Computed values

Crystal & Symmetry & System & Method & Result \\
\hline
TaW3N4 & Amm2 & - & PBEsol & wavenumber of the lowest-lying optical phonon at the Brillouin zone centre (negative if imaginary) 110.1 cm⁻¹; EPC constant λ 1.171; electron mean free path (EMFP) at 300 K 2.666 nm \\
Hf4Pd & I4/mmm & - & PET-MAD-S 1.6 (machine-learned potential) & wavenumber of the lowest-lying optical phonon at the Brillouin zone centre (negative if imaginary) 65.03 cm⁻¹ \\
InS & R-3m & - & HSE06+D3 & wavenumber of the lowest-lying optical phonon at the Brillouin zone centre (negative if imaginary) 46.60 cm⁻¹ \\
Fr2BaCl4 & I4/mmm & - & PBEsol & wavenumber of the lowest-lying optical phonon at the Brillouin zone centre (negative if imaginary) -38.22 cm⁻¹; average ε_∞ 2.550; static refractive index n(0) averaged over directions 1.597; n_e − n_o 0.033 \\
Pb2Sn2Se2TeS & Cm & - & PET-OMAD-S (machine-learned potential) & wavenumber of the lowest-lying optical phonon at the Brillouin zone centre (negative if imaginary) 32.35 cm⁻¹ \\
SrBi2ZrO6 & R3 & - & r2SCAN & wavenumber of the lowest-lying optical phonon at the Brillouin zone centre (negative if imaginary) 75.25 cm⁻¹; average ε_∞ 5.069; static refractive index n(0) averaged over directions 2.251; n_e − n_o -0.077 \\
TaMoS3Te & P3m1 & - & HSE06+D3(BJ) & wavenumber of the lowest-lying optical phonon at the Brillouin zone centre (negative if imaginary) 31.73 cm⁻¹ \\
Hf3Zn2In & P4/mmm & -0.5% uniaxial strain along [001] & PET-OMat-S (machine-learned potential) & wavenumber of the lowest-lying optical phonon at the Brillouin zone centre (negative if imaginary) 61.83 cm⁻¹ \\